DFT results

Compound & Symmetry & System & Functional & Remark & Result \\
\hline
η-AuSn$_{4}$ & Ccce & ε$_{biax}$ = -1.6% in the (010) plane & DFT (r2SCAN) & - & lowest optical phonon at the zone centre (negative if imaginary) 35.97 cm⁻¹ \\
LiZnAsO$_{4}$ & I-4 & lattice parameters set to LiZnPO$_{4}$ values & SevenNet-l3i5+D3(BJ) (machine-learned potential) & - & lowest optical phonon at the zone centre (negative if imaginary) 153.9 cm⁻¹ \\
Mo$_{2}$InGaO$_{6}$ & Pm & - & DFT (PBEsol) & - & lowest optical phonon at the zone centre (negative if imaginary) 26.99 cm⁻¹ \\
CuZr$_{2}$Sb$_{3}$ & P-4m2 & - & DFT (PBEsol) & - & lowest optical phonon at the zone centre (negative if imaginary) 69.15 cm⁻¹ \\
K$_{3}$NaS$_{4}$O$_{10}$ & Pm & - & DFT (PBEsol) & - & lowest optical phonon at the zone centre (negative if imaginary) -59.03 cm⁻¹; mean electronic relative permittivity 2.553; long-wavelength refractive index (mean over directions) 1.598 \\
Y3Co2Ga & P4/mmm & -2.25% biaxial strain in the (001) plane, other dimensions held & DFT (r2SCAN) & - & lowest optical phonon at the zone centre (negative if imaginary) 81.30 cm⁻¹ \\
stannite-type Cu$_{2}$ZnGeTe$_{4}$ & - & -4.5% [110] uniaxial strain, lateral dimensions fixed & DFT (PBEsol) & - & lowest optical phonon at the zone centre (negative if imaginary) 45.43 cm⁻¹ \\
FePt$_{2}$Ni & P4/mmm & uniaxial strain ε = -2.25% along [001] & hybrid DFT (HSE06) & doubtful: the result may have an error that comes from the set-up or the analysis & lowest optical phonon at the zone centre (negative if imaginary) 112.7 cm⁻¹ \\
Mg$_{2}$Hf$_{2}$Pd & I4/mmm & - & HISS & - & lowest optical phonon at the zone centre (negative if imaginary) 62.53 cm⁻¹ \\
Ga$_{2}$BAlN$_{3}$P & Pm & - & DFT (PBEsol) & - & lowest optical phonon at the zone centre (negative if imaginary) 143.9 cm⁻¹ \\
Sr$_{2}$Sc$_{2}$O$_{5}$ & C2/m & - & DFT (r2SCAN) & - & lowest optical phonon at the zone centre (negative if imaginary) 102.8 cm⁻¹; mean electronic relative permittivity 3.730; long-wavelength refractive index (mean over directions) 1.931 \\
LaYCo & Immm & - & DFT (PBEsol) & - & lowest optical phonon at the zone centre (negative if imaginary) 56.37 cm⁻¹ \\